DFT results

Compound & Symmetry & System & Theory & Remark & Result \\
\hline
Hf6CuP2 & P-62m, hexagonal & - & r2SCAN & - & interband ε2 (0.5 eV) 38; interband ε2 (0.75 eV) 23; interband ε2 (1 eV) 21; interband ε2 (1.25 eV) 26; interband ε2 (1.5 eV) 26; interband ε2 (2 eV) 22 \\
LaNi2Al & R-3m & - & r2SCAN & - & permittivity at 633 nm (ε1) -5.5; permittivity at 633 nm (ε2) 17 \\
ordered Mg0.5Zn0.5MoN2 & P-3m1, trigonal & - & r2SCAN & - & bulk over shear modulus 1.97; longitudinal sound speed 7.89 km/s; transverse sound speed 4.34 km/s; mean sound speed 4.84 km/s; Debye temperature 672 K; minimum lattice thermal conductivity 2.0 W/(m K) \\
non-crystalline Si35.9Mg4.9O24.3N34.9 & - & - & r2SCAN+rVV10 & a learned potential made the glass & harmonic heat capacity (500 K) 0.972 J/(g K); harmonic heat capacity (600 K) 1.04 J/(g K) \\
ScCdIn2 & P4/mmm, tetragonal & - & MACE-MPA-0 (machine-learned potential) & - & volume 22.7 Å³/atom \\
C15H12N4 & P-1, triclinic & - & r2SCAN+rVV10 & - & elastic constant (C24) -1.2 GPa; elastic constant (C25) -2.3 GPa; elastic constant (C26) -3.9 GPa; elastic constant (C34) 0.7 GPa; elastic constant (C35) -3.8 GPa; elastic constant (C36) -1.2 GPa \\
SrAgScSe3 & P21/m & - & r2SCAN & - & strongest infrared line 164 cm-1; strongest infrared line's intensity 684 km/mol; total infrared intensity 1925 km/mol; highest polar longitudinal frequency 270 cm-1 \\
LiNbO3-type lithium tantalate & - & H_i, defect formation energy minimized over growth conditions & r2SCAN with HSE06 band edges & - & formation energy with Fermi level in mid gap 0.18 eV \\